First-principles data

r2SCAN meta-GGA run on Ir1 Rh1 Zn1 Zr1 (F-43m, cubic) finished: g(EF) = 0.12 per eV per atom
HSE06+D3(BJ) run on Bi1 F5 N2 (Immm, orthorhombic), sheared by +3.6% between the [010] and [100] axes (remark: doubtful: the differences between the cells may be largely numerical noise or rounding; without LO-TO splitting) finished: highest Γ-point phonon frequency = 2478 cm-1
r2SCAN+U run on LiCoCrO4 (C2/c) finished: electron effective mass along the a axis = 2.4 m₀, electron m* (∥ b) = 2.5 m₀, conduction-band effective mass normal to the (001) plane = 16 m₀
GW (G0W0@r2SCAN) run on Ca1 O3 Pt1 (P6_3mc, hexagonal) finished: theoretical min. direct gap = 4.111 eV
r2SCAN+rVV10 run on CuNiTe2 (P-4m2) finished: theoretical energy gap = 0.00 eV
r2SCAN+rVV10 shifted to the HSE06 gap run on Tl3Y2ScTe6 (C2/m) finished: theoretical energy difference ΔE (absorption onset minus band gap) = 1.20 eV, direct-transition absorption onset at α = 10 × 10⁴ cm⁻¹ = 2.51 eV, α_dir(589 nm) = 1.2 per μm, theoretical maximum power conversion efficiency of a 0.5 μm thick solar cell from direct absorption = 8.4 %
HSE06 hybrid DFT run on BaMgC2O6 (R-3) (remark: without LO-TO splitting) finished: highest Γ-point phonon frequency = 1491 cm-1
r2SCAN+SOC run on CuAu-ordered Ga2AsP, p-type carriers finished: Seebeck coefficient (1e+18 cm⁻³ doping, 900 K) = 649 μV/K, Seebeck coefficient (1e+19 cm⁻³ doping, 900 K) = 452 μV/K, Seebeck coefficient (1e+20 cm⁻³ doping, 900 K) = 263 μV/K, Seebeck coefficient (1e+21 cm⁻³ doping, 900 K) = 110 μV/K
r2SCAN meta-GGA run on Y2Fe2In (Cmmm) finished: shortest Fe–Fe bond length = 2.40 Å, shortest Y–Fe distance = 2.93 Å, shortest Fe–In distance = 2.94 Å
r2SCAN+rVV10 run on FeOCl-type TiNBr, at 300 kelvin finished: a-axis lattice thermal conductivity of a single 100 nm grain = 11 W/mK, κL along b in a single 100 nm grain = 8.1 W/mK, intragrain lattice thermal conductivity along c for a grain size of 100 nm = 0.63 W/mK
r2SCAN meta-GGA run on Au1 Fe1 La2 N1 (P4/mmm, tetragonal) finished: theoretical SOC-corrected band gap = 0.00 eV
DFT (PBEsol) run on NpRh2Ge2 (I4/mmm), +3% uniaxial strain along [001] finished: cell length a = 4.014 Å, c lattice constant = 10.74 Å, D_calc = 11.29 g/cm^3, average nearest-neighbor distance = 2.577 Å, shortest Rh–neighbor distance in the first coordination shell = 2.441 Å, distance from rhodium to the furthest atom in its first coordination sphere = 2.441 Å